DFT results

compound	symmetry	functional	result
orthorhombic Hg₂TaF₆	Cmmm	r2SCAN+rVV10	Hg 5d orbital occupancy per atom 10; barycentre of the filled part of the Hg 5d band referenced to the Fermi energy -5.87 eV; Ta 5d orbital occupancy per atom 2.0; barycentre of the filled part of the Ta 5d band referenced to the Fermi energy -6.69 eV; F 2p orbital occupancy per atom 5.5; barycentre of the filled part of the F 2p band referenced to the Fermi energy -5.20 eV
rhombohedral TmHI₂	R3m	r2SCAN+rVV10	Tm 5d orbital occupancy per atom 2.1; H 1s orbital occupancy per atom 1.2; occupied H 1s band centre relative to the VBM -2.85 eV; I 5p orbital occupancy per atom 5.2; occupied I 5p band centre relative to the VBM -2.10 eV
tetragonal LaAlSn₂	P4/mmm	r2SCAN	Sn 5s orbital occupancy per atom 1.4; barycentre of the filled part of the Sn 5s band referenced to the Fermi energy -7.04 eV; Sn 5p orbital occupancy per atom 2.4; barycentre of the filled part of the Sn 5p band referenced to the Fermi energy -2.68 eV
triclinic C₁₈H₁₀Cl₂O₂S₂	P-1	r2SCAN+rVV10	C 2p orbital occupancy per atom 2.6; occupied C 2p band centre relative to the VBM -5.20 eV; H 1s orbital occupancy per atom 0.7; occupied H 1s band centre relative to the VBM -5.45 eV; O 2p orbital occupancy per atom 4.5; occupied O 2p band centre relative to the VBM -3.71 eV
tetragonal SrNiPdGe₂	I-4m2	r2SCAN	Ni 3d orbital occupancy per atom 8.9; barycentre of the filled part of the Ni 3d band referenced to the Fermi energy -1.79 eV; Pd 4d orbital occupancy per atom 9.3; barycentre of the filled part of the Pd 4d band referenced to the Fermi energy -3.76 eV; Ge 4s orbital occupancy per atom 1.5; barycentre of the filled part of the Ge 4s band referenced to the Fermi energy -8.83 eV
Ba6Pt2Cu	C2/m	r2SCAN+rVV10	Ba 5p orbital occupancy per atom 6.0; barycentre of the filled part of the Ba 5p band referenced to the Fermi energy -14.31 eV; Pt 5d orbital occupancy per atom 9.5; barycentre of the filled part of the Pt 5d band referenced to the Fermi energy -3.08 eV; Cu 3d orbital occupancy per atom 9.9; barycentre of the filled part of the Cu 3d band referenced to the Fermi energy -3.13 eV
PtAu3	I4/mmm	r2SCAN	Pt 5d orbital occupancy per atom 9.2; barycentre of the filled part of the Pt 5d band referenced to the Fermi energy -2.30 eV; Au 5d orbital occupancy per atom 9.7; barycentre of the filled part of the Au 5d band referenced to the Fermi energy -4.15 eV
orthorhombic Y₆CoCu₅	Immm	r2SCAN	Y 4d orbital occupancy per atom 2.3; barycentre of the filled part of the Y 4d band referenced to the Fermi energy -1.93 eV; Co 3d orbital occupancy per atom 7.8; barycentre of the filled part of the Co 3d band referenced to the Fermi energy -1.92 eV; Cu 3d orbital occupancy per atom 9.7; barycentre of the filled part of the Cu 3d band referenced to the Fermi energy -3.15 eV